TmAu3 (Pmmn) | B3LYP | conventional cell volume (Z = 2): 163.9 Å³